Crystal  Space group  Functional  Result
GeSi3H2Br2  Pm  r2SCAN+rVV10  cell volume 175.4 Å³; number of atoms in the cell 8; volume per atom 21.92 Å³
Mg<sub>4</sub>Hg<sub>2</sub>S<sub>5</sub>Se  P3m1  PET-OMat-S (machine-learned potential)  cell volume (Z = 1) 299.1 Å³
ThUF<sub>9</sub>  P422  r2SCAN meta-GGA  cell volume 138.3 Å³; number of atoms in the cell 11
GeSb<sub>2</sub>S<sub>4</sub>  R-3m  rVV10  cell volume (hexagonal axes, 21 atoms) 490.4 Å³
InNbO<sub>4</sub> (indium orthoniobate)  Cmc2<sub>1</sub>  DFT (PBE)  cell volume 325.1 Å³; number of atoms in the cell 24
Ni<sub>2</sub>NbGa  P6<sub>3</sub>/mmc  r2SCAN meta-GGA  cell volume 107.0 Å³; number of atoms in the cell 8; volume per atom 13.37 Å³
Li<sub>3</sub>Fe<sub>4</sub>Ir<sub>8</sub>Si  Pm-3m  r2SCAN meta-GGA  cell volume (Z = 1) 204.2 Å³
beta-F<sub>2</sub>Pb  -  DFT-LDA  cell volume (12 atoms) 195.2 Å³
V<sub>6</sub>Ge<sub>2</sub>C  P-3m1  r2SCAN meta-GGA  cell volume (9 atoms) 113.9 Å³
FeO (iron monoxide)  P4/nmm  r2SCAN meta-GGA  cell volume (Z = 2) 38.40 Å³
YZnGa  P-6m2  r2SCAN meta-GGA  cell volume (Z = 2) 119.7 Å³; volume per atom 19.95 Å³
TiCrAl<sub>6</sub>  P4/mmm  MACE-MPA-0 (machine-learned potential)  cell volume 119.9 Å³; number of atoms in the cell 8